Calculated properties

According to r²SCAN with HSE06 band edges, a vacancy on the As sublattice in monoclinic AsCdPSi (space group Cc, monoclinic) (in the growth that favours it most) has an E_f(q = +3, E_F = E_VBM) of 1.78 eV, an E_f(q = +2, E_F = E_VBM) of 1.81 eV, an E_f(q = +1, E_F = E_VBM) of 1.92 eV, an E_f(q = 0, E_F = E_VBM) of 2.55 eV, an E_f(q = -1, E_F = E_VBM) of 3.27 eV and an E_f(q = -2, E_F = E_VBM) of 4.96 eV. According to r2SCAN meta-GGA, Ag2Cr3SbS8 (space group R-3m) has a Sb-site V_zz of -0.64 ×10²¹ V/m², an asymmetry parameter η of the Sb EFG tensor of 0.00, a modulus of the antimony nuclear quadrupole coupling e²Qq/h of 8.38 MHz and a highest Sb NQR frequency of 2.51 MHz. According to r2SCAN meta-GGA, tetragonal Co3W (space group I4/mmm, tetragonal) has a total magnetic moment per atom of 0.54 μB/atom. According to r2SCAN meta-GGA, trigonal CGa2NTi4 (space group P-3m1, trigonal) has a PDOS(E_F) of titanium 3d orbitals per eV per atom of Ti of 0.77, a PDOS(E_F) of gallium 4s orbitals per eV per atom of Ga of 0.014, a PDOS(E_F) of gallium 4p orbitals per eV per atom of Ga of 0.12, a PDOS(E_F) of carbon 2p orbitals per eV per atom of C of 0.025 and a PDOS(E_F) of nitrogen 2p orbitals per eV per atom of N of 0.018. At the r²SCAN with HSE06 band edges level, interstitial Nb in Wadsley–Roth Nb9O25P (space group I-4, tetragonal) (remark: further charges may be stable; By its imaginary polar vibration the perfect crystal would distort at 0 K, and these numbers are for the undistorted form) shows a photoluminescence linewidth at 300 K for recombination of a valence-band hole with the defect in charge state +4 of 0.66 eV. According to WC, the (11-20) surface of AlBNP (space group P3m1) (7.9 Å film) has a surface ionization energy of 5.23 eV. According to HSE06 hybrid DFT, the (010) surface of Tl3PS4 (space group Pnma) (ending in Tl over S, from the bulk band edges) has a surface ionization energy of 5.24 eV. At the r2SCAN meta-GGA level, tetragonal RuS4Sr2 (space group I4/mmm, tetragonal) (at 4 GPa) shows a V/N of 21.7 A^3/atom.